Formula  Symmetry  Case  Method  Remark  Result
a-Zr0.5Pt0.35P0.15  -  -  r²SCAN  a learned potential made the glass  mass per unit volume 10.4 g/cc
amorphous Sb41Te30S29  -  -  r2SCAN+rVV10  a learned potential made the glass  density (d) 5.129 g/cc; Young's modulus 20.308 GPa; average CN 2.553; mean bond distance 2.708 Å; formation energy per atom (E_form) -0.102 eV per atom
PdP2O6  Pmna  -  r2SCAN+rVV10  -  theoretical density 3.76 g/cc; ΔE vs. competing phases -34 meV per atom; E_coh 5.06 eV per atom
melt-quenched amorphous aluminum silicon oxynitride (Al0.74Si0.26O0.765N0.577)  -  -  r2SCAN+rVV10  a learned potential made the glass  mass per unit volume 3.03 g/cc
AgGeSiTe4  C2/c  -  r2SCAN+rVV10  -  theoretical density 5.43 g/cc; ΔE vs. competing phases 12 meV per atom; E_coh 3.21 eV per atom
melt-quenched amorphous silicon tantalum yttrium oxynitride (Si0.56Ta0.22Y0.22O1.381N0.413)  -  -  a learned potential  -  mass per unit volume 4.471 g/cc; atomic density (N) 73.037 atoms/nm³; average cation CN 4.842
TaNbS4  P-3m1  1 + 1 superlattice  r2SCAN+D3(BJ)  -  theoretical density 5.765 g/cc; mean nearest-neighbour (NN) spacing 2.469 Å; cell length a 3.366 Å; lattice parameter c 11.80 Å; average nearest-neighbor distance around Nb (CN = 6) 2.472 Å; average nearest-neighbor distance around Ta (CN = 6) 2.465 Å
SrCa2LaCo  P4/mmm  -  r²SCAN  -  theoretical density 3.31 g/cc
LiV2O5  Pmn21  -  r2SCAN+U  -  theoretical density 3.32 g/cc; ΔE vs. competing phases 52 meV per atom
amorphous Fe62Cr20B18  -  -  r²SCAN  a learned potential made the glass  density (d) 7.134 g/cc; average CN 12.32; mean bond distance 2.509 Å; formation energy per atom (E_form) 0.134 eV per atom
amorphous zirconium-nickel (75 at.% Zr and 25 at.% Ni)  -  -  r²SCAN  a learned potential made the glass  mass per unit volume 6.95 g/cc
Mg2Pd5  C2/m  -  r²SCAN  -  theoretical density 8.97 g/cc; ΔE vs. competing phases 24 meV per atom; E_coh 3.91 eV per atom; density of states at the Fermi energy 0.36 per eV per atom
Bi2Cu2Se5  R-3m  -  HSE06+D3  -  theoretical density 7.26 g/cc
Ni2Ga2O5  C2/m  -  r2SCAN+U  -  theoretical density 6.26 g/cc; ΔE vs. competing phases 21 meV per atom
Sm2Ga2Te  R-3m  -  HSE06  -  theoretical density 7.42 g/cc; ΔE vs. competing phases -64 meV per atom
MgSn2VO6  P-1  -  r2SCAN+U  -  theoretical density 5.37 g/cc; ΔE vs. competing phases 67 meV per atom
melt-quenched amorphous indium zinc gallium oxide (Zn/(In+Zn+Ga) = 0.27, Ga/(In+Zn+Ga) = 0.13)  -  -  r2SCAN+rVV10  a learned potential made the glass  mass per unit volume 6.37 g/cc
Ba12Fe14O33  I-4  -  r2SCAN+U  -  theoretical density 4.36 g/cc; ΔE vs. competing phases 42 meV per atom
Pt2HfSi  Cmcm  -  r²SCAN  -  theoretical density 15.59 g/cc; ΔE vs. competing phases 12 meV per atom; E_coh 6.69 eV per atom; density of states at the Fermi energy 0.34 per eV per atom
melt-quenched amorphous Te0.77Ge0.15Sb0.08  -  -  r2SCAN+rVV10  a learned potential made the glass  density (d) 5.656 g/cc; Young's modulus 21.052 GPa; average CN 2.528; mean bond distance 2.781 Å; formation energy per atom (E_form) 0.066 eV per atom
melt-quenched amorphous La0.45Si0.35Sc0.2O1.68  -  -  a learned potential  -  mass per unit volume 4.674 g/cc; atomic density (N) 69.651 atoms/nm³; average cation CN 5.889
Mn2Pd5Zn  Cmmm  -  r²SCAN  -  theoretical density 10.00 g/cc; ΔE vs. competing phases 8 meV per atom; E_coh 4.04 eV per atom; density of states at the Fermi energy 0.31 per eV per atom
amorphous Ge24Se62Te14  -  -  r2SCAN+rVV10  a learned potential made the glass  density (d) 4.381 g/cc; Young's modulus 14.556 GPa; average CN 2.497; mean bond distance 2.425 Å; formation energy per atom (E_form) -0.127 eV per atom
melt-quenched amorphous Ta0.87Ti0.07Ga0.06Ox  -  -  r2SCAN+rVV10  a learned potential made the glass  density (d) 7.017 g/cc; Young's modulus 86.431 GPa; mean coordination of the cations 5.455; mean bond distance 1.943 Å; formation energy per atom (E_form) -2.987 eV per atom